Formula, Symmetry, Method, Result
triclinic CsPb₂NpCl₈, "P1̄, no. 2", r²SCAN+U, closest Pb–Cl contact distance 2.69 Å; closest Np–Cl contact distance 2.75 Å; closest Cs–Cl contact distance 3.37 Å
orthorhombic Li₃AlAs₂, "Ibam, no. 72", r²SCAN, closest Al–As contact distance 2.48 Å; closest Li–As contact distance 2.59 Å
monoclinic K₂PuAs₂O₆, "C2/m, no. 12", r²SCAN, closest As–O contact distance 1.76 Å; closest Pu–O contact distance 2.22 Å; closest K–O contact distance 2.90 Å
Ti4MoPd3, P4/mmm, r²SCAN, closest Ti–Mo contact distance 2.67 Å; closest Ti–Pd contact distance 2.75 Å
hexagonal CaSiB, "P6̄m2, no. 187", r²SCAN, closest Si–B contact distance 2.05 Å; closest Ca–B contact distance 2.99 Å
LaY2In3, P4/mmm, r²SCAN, closest Y–In contact distance 3.25 Å; closest La–In contact distance 3.43 Å
defect chalcopyrite ZnGa₂S₄, -, r²SCAN, closest Ga–S contact distance 2.28 Å; closest Zn–S contact distance 2.34 Å
KOsONCl5, P21/m, r²SCAN+rVV10, closest O–N contact distance 1.14 Å; closest Os–N contact distance 1.75 Å; closest Os–Cl contact distance 2.32 Å; closest K–Cl contact distance 3.21 Å
hexagonal AgTe₂, "P6₃/mmc, no. 194", r²SCAN+rVV10, NN Te–Te separation 2.72 Å; closest Ag–Te contact distance 2.90 Å
tetragonal Mn₂FeGe, "P4/mmm, no. 123", r²SCAN, closest Mn–Fe contact distance 2.62 Å; closest Mn–Ge contact distance 2.62 Å
IrB, Cmcm, r²SCAN, closest Ir–B contact distance 2.10 Å
triclinic Rb₂SiTe₂S, "P1̄, no. 2", r²SCAN+rVV10, closest Si–S contact distance 2.20 Å; closest Si–Te contact distance 2.45 Å; closest Rb–S contact distance 3.57 Å
tetragonal K₅AgO₂S, "P4/mmm, no. 123", r²SCAN+rVV10, closest Ag–O contact distance 2.00 Å; closest K–O contact distance 2.55 Å; closest K–S contact distance 3.38 Å
orthorhombic Sc₇Au₃N₂, "Cmmm, no. 65", r²SCAN, closest Sc–N contact distance 2.15 Å; closest Sc–Au contact distance 2.98 Å
hexagonal Y₂CuGeBi, "P6₃/mmc, no. 194", r²SCAN, closest Cu–Ge contact distance 2.46 Å; closest Y–Cu contact distance 3.10 Å; closest Y–Bi contact distance 3.11 Å
Chevrel-phase Mo₃S₄, -, r²SCAN, closest Mo–S contact distance 2.42 Å
triclinic C₁₅H₁₄BrMnN₂O₃S, "P1̄, no. 2", r²SCAN+rVV10, closest Mn–Br contact distance 2.56 Å
CuAm3GeS7, P63, r²SCAN, closest Ge–S contact distance 2.18 Å; closest Cu–S contact distance 2.22 Å; closest Am–S contact distance 2.80 Å
AgNiSe2, R-3m, r²SCAN, closest Ni–Se contact distance 2.47 Å; closest Ag–Se contact distance 2.83 Å
C6H22B10Ge2, P2/c, r²SCAN+rVV10, closest C–H contact distance 1.09 Å; closest B–H contact distance 1.18 Å; NN C–C separation 1.69 Å; closest Ge–C contact distance 1.94 Å
Y2MgTe4, Fd-3m, r²SCAN+rVV10, closest Mg–Te contact distance 2.79 Å; closest Y–Te contact distance 3.07 Å
Rb2AgCuCl6, I4/mmm, r²SCAN+U+rVV10, closest Cu–Cl contact distance 2.29 Å; closest Ag–Cl contact distance 2.42 Å; closest Rb–Cl contact distance 3.48 Å
La2(SeO4)3, C2/c, r²SCAN, closest Se–O contact distance 1.62 Å; closest La–O contact distance 2.42 Å
rhombohedral K₃Ce₃TiS₈, "R3̄m, no. 166", r²SCAN+rVV10, closest Ti–S contact distance 2.51 Å; closest Ce–S contact distance 2.82 Å; closest K–S contact distance 3.15 Å